When LaPdF6 (P-1) is calculated with HSE06, the theoretical energy gap is 3.3 eV. When AlPO4 (I-4) is calculated with PET-OMAD-S (machine-learned potential), the incompressibility is 19 GPa. In the lab, AlPO4 (phase not stated) shows a bulk modulus of 36 GPa. When MnB4 (P21/c) is calculated with revTPSS, the total magnetic moment per atom is 0.0 μ_B/atom. When Cr3RhAs4 (P2/m) is calculated with r2SCAN, the As 4p orbital occupancy per atom is 3.7 and the normalized first moment of the occupied As 4p projected density of states about E_F is -3.69 eV. When Na2Se2 (P63/mmc) is calculated with r2SCAN + SOC (remark: The undoped crystal's own electrons and holes change the coefficient by 10 μV/K or more up to 10¹⁸ per cm³ at 600 K and up to 10¹⁹ at 900 K, and the second set's often at heavier doping and lower temperature too. Those values, of which some even have their sign reversed, hang on the gap, and on giving electrons and holes the same relaxation time. r2SCAN usually makes a gap too narrow. HSE06 gives these bands a gap of 1.27 eV), the intrinsic electrical conductivity divided by the relaxation time at 600 K is 0.0035 ×10¹⁸ per Ω m s and the intrinsic electrical conductivity divided by the relaxation time at 900 K is 0.073 ×10¹⁸ per Ω m s. We ran PBEsol on ZrMnGe (Pnma) and found that its total magnetic moment per atom is 0.6 μ_B/atom. When Sc2AgAl9 (P4/mmm) is calculated with r2SCAN, the electric field gradient (EFG) V_zz at scandium nuclei is -0.22 ×10²¹ V/m², the asymmetry parameter η of the Sc EFG tensor is 0.00, the unsigned quadrupole coupling constant (QCC) of Sc is 1.19 MHz, the highest zero-field quadrupole resonance frequency of the Sc nuclei is 0.254 MHz, the electric field gradient (EFG) V_zz at silver nuclei is 2.73 ×10²¹ V/m² and the asymmetry parameter η of the Ag EFG tensor is 0.00. We ran r2SCAN + SOC on holes in HfGeSe (P4/nmm) (remark: The undoped crystal's own electrons and holes change the coefficient by 10 μV/K or more up to 10²⁰ per cm³ at 300 K, up to 10²¹ at 600 K and up to 10²¹ at 900 K, and the second set's often at heavier doping and lower temperature too. Those values hang on the overlap, and on giving electrons and holes the same relaxation time. r2SCAN can close a real gap. HSE06 gives these bands no gap) and found that its Seebeck coefficient S at T = 900 K and doping concentration 1e+18 cm⁻³ is 24 μV/K, its Seebeck coefficient S at T = 900 K and doping concentration 1e+19 cm⁻³ is 25 μV/K, its Seebeck coefficient S at T = 900 K and doping concentration 1e+20 cm⁻³ is 33 μV/K and its Seebeck coefficient S at T = 900 K and doping concentration 1e+21 cm⁻³ is 65 μV/K. When Rb2ThBr4Cl2 (C2/m) is calculated with r2SCAN+rVV10, the electric field gradient (EFG) V_zz at rubidium nuclei is -2.03 ×10²¹ V/m², the asymmetry parameter η of the Rb EFG tensor is 0.15, the unsigned quadrupole coupling constant (QCC) of Rb is 6.56 MHz, the highest zero-field quadrupole resonance frequency of the Rb nuclei is 3.29 MHz, the electric field gradient (EFG) V_zz at thorium nuclei is -14.7 ×10²¹ V/m² and the asymmetry parameter η of the Th EFG tensor is 0.37. When C8H14Cl5InN6O3 (P-1) is calculated with r2SCAN+rVV10, the convex hull distance ΔE_hull is 85 meV atom⁻¹, the atomization energy per atom is 4.40 eV per atom and the crystal density is 2.14 g/cm^3. When Cd2OSe (I-42d) is calculated with r2SCAN, the CBM effective mass is 0.07 m₀. When Y2ScRhGa3Si2 (Amm2) is calculated with r2SCAN, the enthalpy of formation is -0.8 eV per atom. When C16H15N3O2 (Cc) is calculated with r2SCAN+rVV10, the convex hull distance ΔE_hull is 251 meV atom⁻¹, the atomization energy per atom is 5.03 eV per atom and the crystal density is 1.50 g/cm^3. When hole carriers in Ca5SnS6 (C2/m) is calculated with r2SCAN + SOC, the Seebeck coefficient S at T = 300 K and doping concentration 1e+18 cm⁻³ is 693 μV/K, the Seebeck coefficient S at T = 300 K and doping concentration 1e+19 cm⁻³ is 494 μV/K, the Seebeck coefficient S at T = 300 K and doping concentration 1e+20 cm⁻³ is 298 μV/K and the Seebeck coefficient S at T = 300 K and doping concentration 1e+21 cm⁻³ is 114 μV/K. We ran r2SCAN+SOC on BaSrCuO2Se (I4/mmm) (+1.5% (001) biaxial strain, out-of-plane dimension fixed) and found that its theoretical energy gap is 0.0 eV. We ran r2SCAN on BaBS3 (P1) and found that its total magnetic moment per atom is 0.0 μ_B/atom. We ran r2SCAN on HfCu2Ga2 (I4/mmm) and found that its Hf 5d partial density of states at the Fermi level per eV per Hf atom is 0.82, its Cu 3d partial density of states at the Fermi level per eV per Cu atom is 0.11, its Ga 4s partial density of states at the Fermi level per eV per Ga atom is 0.034 and its Ga 4p partial density of states at the Fermi level per eV per Ga atom is 0.24. We ran r2SCAN+U on monoclinic La2CoMnO6 (at a temperature of 600 K) and found that its κ_ph is 2.5 W/(m K), its lattice thermal conductivity κ_pure of isotopically pure material is 2.5 W/(m K), its phonon thermal conductivity for a grain size of 100 nm is 2.1 W/(m K), its lattice thermal diffusivity α_L is 0.75 mm²/s, its isochoric volumetric heat capacity is 3.29 MJ/(m³ K) and its heat-capacity-weighted phonon–phonon linewidth in per cent of frequency is 5.1. When LaSc2Zr (R3m) is calculated with r2SCAN, the avg. Bader charge (La) is -0.27 e, the avg. Bader charge (Sc) is 0.76 e and the avg. Bader charge (Zr) is -1.16 e. When Mn4SiSb2 (I4/mcm) is calculated with r2SCAN, the absolute local spin moment on Mn including SOC is 3.56 μ_B. We ran r2SCAN, Reuss's bound at 300 K on ordered Sr0.25Ca0.75O (Pm-3m) and found that its r2SCAN-calculated K_Reuss at 300 K is 103.4 GPa. We ran r2SCAN with HSE06 band edges on a Zr-for-Ac substitution (ZrAc) in TmAcWO6 (P312) (in the growth environment that most promotes this defect) (remark: further charges may be stable) and found that its defect formation energy at mid-gap is 1.50 eV. When Mn2TiS4 (C2/m) (at a temperature of 300 K) is calculated with r2SCAN, the lattice thermal conductivity κ_L of an individual 100 nm crystallite along the a axis is 1.6 W/(m K), the intragrain lattice thermal conductivity along b for a grain size of 100 nm is 2.9 W/(m K) and the lattice thermal conductivity κ_L of an individual 100 nm crystallite along the c axis is 1.5 W/(m K). When monolayer ZrSe2 on IrO2(110) is calculated with r2SCAN+rVV10, the unrelaxed work of adhesion is 0.412 J/m^2, the interfacial spacing is 2.207 Å, the work function Φ of the contact is 5.981 eV and the E_vac(with sheet) − E_vac(without sheet) is -0.378 eV. We ran HSE06 on Rb2ZrBr4F2 (C2/m) and found that its theoretical energy gap is 3.9 eV. When the orthorhombic Co2Si (100)/triclinic CaGe2O5 (10-1) interface is calculated with r2SCAN+rVV10, the shortest film–substrate distance is 1.86 Å and the interfacial dipole is -2.18 eV. When CdAlAsTe (R3m) is calculated with PBEsol+D3(BJ) (remark: doubtful: the gap is so narrow that the bands may be inverted), the CBM effective mass is 0.05 m₀. We ran r2SCAN+rVV10 on ScOI (Pmmn) and found that its volume per atom is 23 Å^3/atom. When AgHf7O16 (P1) is calculated with PBE0 (remark: the magnetic order is undecided), the total magnetic moment per atom is 0.0 μ_B/atom. We ran PBEsol on Mn2IrCo2PdGa2 (P-4m2) (at 4 GPa) and found that its near-Fermi-level density of states (DOS, window half-width ≈ 0.2 eV) is 0.397 states/eV per atom, its spin polarization near E_F is 55.39 % and its largest atomic spin magnetic moment is 3.099 μ_B. We ran r2SCAN on LaAuS2 (Pbcm) and found that its average Bader volume of La is 20.7 Å^3, its average Bader volume of Au is 22.4 Å^3 and its average Bader volume of S is 24.5 Å^3. When SrPdO3 (P63mc) is calculated with r2SCAN, the CBM effective mass is 2.40 m₀.